monoclinic AlCu2SSe2 (space group Cc); r2SCAN meta-GGA; Cu–S nearest-neighbor distance: 2.24 Å; Al–S nearest-neighbor distance: 2.25 Å; Cu–Se nearest-neighbor distance: 2.37 Å; Al–Se nearest-neighbor distance: 2.38 Å
rhombohedral GaI2In (space group R-3m); r²SCAN+rVV10; Ga–I nearest-neighbor distance: 3.27 Å; In–I nearest-neighbor distance: 3.42 Å
orthorhombic Au5Pt (space group Cmmm); r2SCAN meta-GGA; Pt–Au nearest-neighbor distance: 2.85 Å; Au–Au nearest-neighbor distance: 2.86 Å
monoclinic C12H11ClN2O8 (space group C2/c); r²SCAN+rVV10; H–N nearest-neighbor distance: 1.05 Å; C–H nearest-neighbor distance: 1.08 Å; H–O nearest-neighbor distance: 1.21 Å; C–O nearest-neighbor distance: 1.24 Å; C–C nearest-neighbor distance: 1.38 Å; O–Cl nearest-neighbor distance: 1.45 Å
monoclinic Ru2Sc2Zr3 (space group C2/m); r2SCAN meta-GGA; Zr–Ru nearest-neighbor distance: 2.66 Å; Sc–Ru nearest-neighbor distance: 2.74 Å
orthorhombic Ca5P6Sn2 (space group Pbam); r2SCAN meta-GGA; Sn–P nearest-neighbor distance: 2.48 Å; Ca–P nearest-neighbor distance: 2.88 Å
triclinic Ca2CuIrO6 (space group P-1); r²SCAN+U; Cu–O nearest-neighbor distance: 1.92 Å; Ir–O nearest-neighbor distance: 1.92 Å; Ca–O nearest-neighbor distance: 2.30 Å
Bi2WO6 (space group Pca21); r2SCAN meta-GGA; W–O nearest-neighbor distance: 1.79 Å; Bi–O nearest-neighbor distance: 2.18 Å
triclinic C8H12CuN6O4 (space group P-1); r²SCAN+rVV10; C–H nearest-neighbor distance: 1.07 Å; O–N nearest-neighbor distance: 1.23 Å; C–N nearest-neighbor distance: 1.33 Å; Cu–N nearest-neighbor distance: 1.96 Å
orthorhombic Co5Mn6Ru (space group Immm); r2SCAN meta-GGA; Mn–Co nearest-neighbor distance: 2.46 Å; Mn–Ru nearest-neighbor distance: 2.52 Å
monoclinic Ag2CaCuF6 (space group P2_1/c); r²SCAN+U; Cu–F nearest-neighbor distance: 1.93 Å; Ca–F nearest-neighbor distance: 2.22 Å; Ag–F nearest-neighbor distance: 2.36 Å
orthorhombic Au2CuSc (space group Pmmn); r2SCAN meta-GGA; Sc–Au nearest-neighbor distance: 2.77 Å; Cu–Au nearest-neighbor distance: 2.81 Å
La3NiWO6S3 (space group P63/m); r2SCAN meta-GGA; W–O nearest-neighbor distance: 1.93 Å; Ni–S nearest-neighbor distance: 2.33 Å; La–O nearest-neighbor distance: 2.45 Å
monoclinic C9H6BrNO2 (space group P2_1/c); r²SCAN+rVV10; C–Br nearest-neighbor distance: 1.90 Å
monoclinic AlPd4Ti (space group C2/m); r2SCAN meta-GGA; Pd–Al nearest-neighbor distance: 2.56 Å; Ti–Pd nearest-neighbor distance: 2.61 Å
orthorhombic B3MoNiW2 (space group Cmcm); r2SCAN meta-GGA; B–B nearest-neighbor distance: 1.87 Å; Ni–B nearest-neighbor distance: 2.08 Å; W–B nearest-neighbor distance: 2.30 Å; Mo–B nearest-neighbor distance: 2.35 Å
trigonal F6IrLiNa (space group P-31c); r2SCAN meta-GGA; Ir–F nearest-neighbor distance: 1.95 Å; Li–F nearest-neighbor distance: 2.03 Å; Na–F nearest-neighbor distance: 2.29 Å
tetragonal AuIn3Mg4 (space group P4/mmm); r2SCAN meta-GGA; Mg–Au nearest-neighbor distance: 2.81 Å; Mg–In nearest-neighbor distance: 3.14 Å
tetragonal SbTiV (space group I4/mmm); r2SCAN meta-GGA; V–Sb nearest-neighbor distance: 2.77 Å; Ti–Sb nearest-neighbor distance: 2.80 Å
triclinic C16H11N5O7 (space group P-1); r²SCAN+rVV10; H–N nearest-neighbor distance: 1.02 Å; C–H nearest-neighbor distance: 1.08 Å; O–N nearest-neighbor distance: 1.22 Å; C–O nearest-neighbor distance: 1.24 Å; C–N nearest-neighbor distance: 1.33 Å
tetragonal Ni3RuTi4 (space group P4/mmm); r2SCAN meta-GGA; Ti–Ni nearest-neighbor distance: 2.60 Å; Ti–Ru nearest-neighbor distance: 2.62 Å
rhombohedral F6K2LaRb (space group R3); r2SCAN meta-GGA; La–F nearest-neighbor distance: 2.33 Å; K–F nearest-neighbor distance: 2.59 Å; Rb–F nearest-neighbor distance: 2.75 Å
MnZn3 (space group I4/mmm); r2SCAN meta-GGA; Zn–Zn nearest-neighbor distance: 2.65 Å; Mn–Zn nearest-neighbor distance: 2.66 Å
tetragonal Ga2TiZr2 (space group P4/mbm); r2SCAN meta-GGA; Ga–Ga nearest-neighbor distance: 2.50 Å; Zr–Ga nearest-neighbor distance: 2.75 Å; Ti–Ga nearest-neighbor distance: 2.80 Å
tetragonal Al3Cr8Zn (space group P4/mmm); r2SCAN meta-GGA; Cr–Cr nearest-neighbor distance: 2.51 Å; Cr–Al nearest-neighbor distance: 2.63 Å; Cr–Zn nearest-neighbor distance: 2.64 Å
orthorhombic BaO3Pu; r²SCAN+U; Pu–O nearest-neighbor distance: 2.23 Å; Ba–O nearest-neighbor distance: 2.73 Å
Hf2CrGe2 (space group P4/mbm); r2SCAN meta-GGA; Ge–Ge nearest-neighbor distance: 2.56 Å; Cr–Ge nearest-neighbor distance: 2.58 Å; Hf–Ge nearest-neighbor distance: 2.68 Å
SiO2 (space group P1); r2SCAN meta-GGA; Si–O nearest-neighbor distance: 1.61 Å
hexagonal MnSi3Ta2 (space group P6_3/mmc); r2SCAN meta-GGA; Mn–Si nearest-neighbor distance: 2.38 Å; Ta–Ta nearest-neighbor distance: 2.76 Å
monoclinic CuF2MoO3 (space group P2_1/m); r2SCAN meta-GGA; Mo–O nearest-neighbor distance: 1.73 Å; Cu–O nearest-neighbor distance: 1.89 Å; Cu–F nearest-neighbor distance: 1.92 Å
rhombohedral AsCaIMg (space group R-3m); r²SCAN+rVV10; Mg–As nearest-neighbor distance: 2.65 Å; Ca–As nearest-neighbor distance: 3.08 Å; Ca–I nearest-neighbor distance: 3.11 Å
tetragonal Al2LaO7Sr2 (space group I4/mmm); r2SCAN meta-GGA; Al–O nearest-neighbor distance: 1.89 Å; Sr–O nearest-neighbor distance: 2.50 Å; La–O nearest-neighbor distance: 2.64 Å